First-principles data

Compound; Space group; Case; Functional; Remark; Result; expt.
MoIr2Al; P4/mmm; -; hybrid DFT (HSE06); -; lowest zone-center optical phonon frequency (negative if imaginary) 115.4 cm^-1; -
Ru2RhGa3; Cmmm; -; DFT (r2SCAN); -; "elastic stiffness C44 111 GPa; elastic stiffness C55 112 GPa; elastic stiffness C66 96.9 GPa"; -
Zr37N38; R-3; -; DFT (r2SCAN); -; compression modulus 257 GPa; -
Y5PdCu4; P4/mmm; -; DFT (r2SCAN); -; calculated energy gap 0.0 eV; -
Ge3C; P-3m1; -; DFT (r2SCAN); -; lowest zone-center optical phonon frequency (negative if imaginary) 50.45 cm^-1; -
CsSrH2F; P4/mmm; biaxial ε∥ = +1%, (001) plane; DFT (PBEsol); -; "lowest zone-center optical phonon frequency (negative if imaginary) 23.83 cm^-1; average high-frequency dielectric constant 3.014; static refractive index n(0) averaged over directions 1.736; optical birefringence (extraordinary minus ordinary) -0.020"; -
SnS2; R-3m; -; hybrid DFT (HSE06); -; "calculated minimum direct band gap 2.50 eV; calculated electronic band gap Eg with SOC included 2.26 eV"; "SnS2 (CdI2 type, P-3m1): smallest direct gap = 2.88 eV (single crystal, forbidden direct transitions, optical absorption); SnS2 (P-3m1): band gap = 2.1 eV (n-type)"
hcp Hf; P63/mmc; -0.5% biaxial strain in the (10-10) plane; DFT (r2SCAN); -; "c-axis length 5.014 Å; D_calc 13.36 g/cm3; mean nearest-neighbor separation 3.111 Å; smallest first-neighbour distance of hafnium 3.111 Å; largest Hf–ligand distance in the first coordination shell 3.204 Å; lattice strain perpendicular to the (10-10) planes 0.362 %"; "unstrained Hf (hexagonal, P63/mmc): a = 3.188, c = 5.042 Å (293 K); unstrained Hf (α, P63/mmc): density = 13.3 g/cm³"
UBiTe; P4/nmm; (001) surface, 8.9 Å film; DFT-LDA; -; "DOS within ~0.2 eV of EF 3.428 states/eV per atom; degree of spin polarisation around EF 92.71 %; maximum spin magnetic moment on a single atom 2.439 Bohr magnetons"; -
CoMnV4O12; C2; -; r²SCAN+U; without LO-TO splitting; highest phonon wavenumber at q = 0 (without LO–TO splitting) 957 cm^-1; -
CdHgZn2S4; I-42m; -; hybrid DFT (HSE06); -; calculated minimum direct energy gap 2.044 eV; -
KAmHfZrO6; Cm; -; DFT (r2SCAN); -; ΔHf -3.3 eV atom⁻¹; -
Mo0.5W0.5Te2/In2Se3-tet heterobilayer; -; -; r²SCAN+rVV10; -; "Eb 14.5 meV Å⁻²; van der Waals gap 3.67 Å; interface dipole barrier -0.0401 eV"; -
Li3Sc(BO3)2; P21/c; -; GW (G0W0@r²SCAN); -; calculated energy gap 8.4 eV; -
La8Bi3AsTe4; R-3m; -; r²SCAN+rVV10; -; N(EF) with SOC 0.47 per eV per atom; -
TaRhAl5; P4/mmm; -; WC; -; DOS within ~0.2 eV of EF 0.465 states/eV per atom; -